Within r²SCAN, Zn2SiO4 (zinc silicate) [No. 62] is found to have a hole effective mass along the b axis of 2.0 m_0, a hole mass parallel to the c-axis of 2.8 m_0 and a hole effective mass along [100] of 3.9 m_0. PtZn2Br8 [No. 12] was studied in r2SCAN+rVV10, where its hole effective mass along the b axis equals 0.83 m_0, its hole effective mass at 32 degrees from the direction perpendicular to the ab plane equals 2.8 m_0 and its hole mass 7° off [10−1] equals 4.9 m_0. WNiLaNaO6 [No. 11] was studied in r2SCAN+U, where its hole mass parallel to the c-axis equals 2.4 m_0, its hole effective mass along the b axis equals 7.0 m_0 and its hole effective mass along [100] equals 14 m_0. RhNaRb2Cl6 [No. 164] was studied in r2SCAN+rVV10, where its m* of holes parallel to the (001) plane equals 4.9 m_0 and its hole mass parallel to the c-axis equals 7.0 m_0. Within r2SCAN+rVV10, CsAg2TaS4 [Ama2] is found to have a hole mass parallel to the c-axis of 0.70 m_0, a hole effective mass along the b axis of 8.2 m_0 and a hole effective mass along [100] of 10 m_0. Within r2SCAN+U+rVV10, Fe2TlCsBr8 [No. 2] is found to have a hole mass 24° off [01−1] of 2.1 m_0, a hole mass 25° off [1−1−1] of 3.6 m_0 and a hole mass 19° off [111] of 20 m_0. Within r2SCAN+rVV10, BaSn2Te3 [Pmc21] is found to have a hole mass parallel to the c-axis of 0.57 m_0, a hole effective mass along [100] of 0.92 m_0 and a hole effective mass along the b axis of 1.3 m_0. Within r2SCAN+rVV10, C6H4Cl2CoN2 [No. 62] is found to have a hole effective mass along the b axis of 5.4 m_0 and a hole effective mass along [100] of 36 m_0. KSi2P3 [C2/c] was studied in r²SCAN, where its hole effective mass along [100] equals 1.4 m_0, its hole effective mass along the b axis equals 1.4 m_0 and its effective hole mass along the ab-plane normal equals 5.2 m_0. TlLiBr4 [No. 82] was studied in r2SCAN+rVV10, where its m* of holes parallel to the (001) plane equals 2.1 m_0 and its hole mass parallel to the c-axis equals 2.1 m_0. BaCrO4 (barium chromate) [No. 14] was studied in r²SCAN, where its m* of holes at 17° from the normal to (100) equals 5.0 m_0, its hole effective mass along the b axis equals 6.1 m_0 and its mh* (17° from c) equals 12 m_0. C6H6N2O5 [No. 2] was studied in r2SCAN+rVV10, where its hole mass 20° off [1−11] equals 24 m_0. Within r²SCAN, Ti7Zr5O24 [No. 3] is found to have a m* of holes at 31° from the normal to (100) of 1.8 m_0, a hole mass 13° off [10−1] of 2.1 m_0 and a hole effective mass along the b axis of 2.7 m_0. Within r2SCAN+rVV10, Sr3Te2Se [No. 164] is found to have a m* of holes parallel to the (001) plane of 0.58 m_0 and a hole mass parallel to the c-axis of 1.0 m_0. Within r2SCAN+rVV10, Cr2S2IBr [No. 25] is found to have a hole effective mass along the b axis of 0.56 m_0, a hole mass parallel to the c-axis of 3.2 m_0 and a hole effective mass along [100] of 3.8 m_0. Within r2SCAN+rVV10, RbBr2F [No. 123] is found to have a m* of holes parallel to the (001) plane of 1.4 m_0 and a hole mass parallel to the c-axis of 2.5 m_0. TaO2F [Imma] was studied in r²SCAN, where its hole effective mass along the b axis equals 1.3 m_0, its hole mass parallel to the c-axis equals 1.6 m_0 and its hole effective mass along [100] equals 1.6 m_0. KMoO5PCl [No. 129] was studied in r2SCAN+U, where its m* of holes parallel to the (001) plane equals 4.5 m_0. Rb2TiBr2Cl4 [I4/mmm] was studied in r2SCAN+rVV10, where its m* of holes parallel to the (001) plane equals 2.3 m_0 and its hole mass parallel to the c-axis equals 0.95 m_0. Cr2PmCsO8 [No. 164] was studied in r²SCAN, where its m* of holes parallel to the (001) plane equals 3.3 m_0 and its hole mass parallel to the c-axis equals 19 m_0. TmTbTl2S4 [No. 10] was studied in r2SCAN+rVV10, where its effective hole mass along the ab-plane normal equals 0.19 m_0, its hole effective mass along the b axis equals 0.62 m_0 and its hole effective mass along [100] equals 0.62 m_0. NiAg2Ba2O2Se2 [No. 139] was studied in r²SCAN, where its m* of holes parallel to the (001) plane equals 0.63 m_0 and its hole mass parallel to the c-axis equals 2.3 m_0. BiCdK2H [No. 11] was studied in r2SCAN+rVV10, where its hole effective mass along the b axis equals 0.14 m_0 and its hole effective mass along [100] equals 18 m_0. Na2C6O6S2Cl4·2H2O [No. 14] was studied in r2SCAN+rVV10, where its hole effective mass along the b axis equals 1.1 m_0 and its hole mass parallel to the c-axis equals 1.3 m_0. ZnGe2Cl6 [No. 15] was studied in r2SCAN+rVV10, where its hole mass parallel to the c-axis equals 0.57 m_0, its hole effective mass along a* equals 2.3 m_0 and its hole effective mass along the b axis equals 3.0 m_0. Ba3OS2 [No. 164] was studied in r2SCAN+rVV10, where its m* of holes parallel to the (001) plane equals 0.99 m_0 and its hole mass parallel to the c-axis equals 1.4 m_0. Pt4BiSr4O11 [No. 2] was studied in r²SCAN, where its hole mass 4° off [011] equals 2.2 m_0, its hole mass 3° off [01−1] equals 5.8 m_0 and its m* of holes at 4° from the normal to (100) equals 11 m_0. SrKGeCl5 [No. 15] was studied in r2SCAN+rVV10, where its m* of holes at 6° from the normal to (100) equals 1.1 m_0, its mh* (6° from c) equals 7.0 m_0 and its hole effective mass along the b axis equals 11 m_0. Rb2VPoSe2 [C2/m] was studied in r2SCAN+rVV10, where its hole effective mass along the b axis equals 2.8 m_0 and its hole mass parallel to the c-axis equals 8.1 m_0. Within r2SCAN+rVV10, C9H10EuNO12 [P-1] is found to have a mh* (8° from c) of 14 m_0 and a hole mass 17° off [1−10] of 25 m_0. Within r2SCAN+rVV10, VRb3O3Se [No. 161] is found to have a m* of holes parallel to the (001) plane of 11 m_0 and a hole mass parallel to the c-axis of 24 m_0. Cs3PaSn2S6 [C2/m] was studied in r2SCAN+rVV10, where its hole mass 2° off the a-axis equals 0.58 m_0, its hole effective mass along the b axis equals 0.65 m_0 and its hole effective mass at 2 degrees from the direction perpendicular to the ab plane equals 28 m_0.